First-principles data

cubic BaMoO3(100) on cubic MgS(100)
functional: r2SCAN+rVV10
shortest interfacial contact distance: 2.27 Å
interfacial dipole energy: -0.659 eV

rock-salt ErAs(100) on rhombohedral RbHoS2(0001)
functional: r2SCAN+rVV10
shortest interfacial contact distance: 3.69 Å
interfacial dipole energy: 2.27 eV

rhombohedral Al6Ge5(10-11) on orthorhombic RuP2(010)
functional: r2SCAN+rVV10
shortest interfacial contact distance: 2.37 Å

hexagonal Ti2AlC(0001) on tetragonal HfO2(101), fit 2
functional: r2SCAN+rVV10
shortest interfacial contact distance: 2.04 Å
interfacial dipole energy: 1.39 eV

cubic MgAl2O4(100) on tetragonal Ba2ZrO4(001)
functional: r2SCAN+rVV10
shortest interfacial contact distance: 1.79 Å

bcc Ta(100) on cubic MgS(100)
functional: r2SCAN+rVV10
shortest interfacial contact distance: 2.62 Å
interfacial dipole energy: 1.78 eV

F-43m NiMnSb(110) on R-3m CdCN2(01-12)
functional: r2SCAN+rVV10
shortest interfacial contact distance: 2.07 Å
interfacial dipole energy: 0.758 eV

tetragonal NbAs(001) on cubic YIr2(100)
functional: r2SCAN+rVV10
shortest interfacial contact distance: 2.41 Å
contact potential difference Φ(NbAs) − Φ(YIr2): -0.481 eV

cubic LaS(100) on tetragonal AgLaOS(102)
functional: r2SCAN+rVV10
shortest interfacial contact distance: 2.39 Å
interfacial dipole energy: -0.733 eV

cubic C(100) on hexagonal GaN(11-20)
functional: r2SCAN+rVV10
shortest interfacial contact distance: 1.28 Å

tetragonal CdSnP2(100) on cubic CuI(100), fit 2
functional: r2SCAN+rVV10
shortest interfacial contact distance: 2.20 Å

cubic YB12(100) on rhombohedral RbLaO2(10-14)
functional: r2SCAN+rVV10
shortest interfacial contact distance: 1.39 Å
interfacial dipole energy: 4.01 eV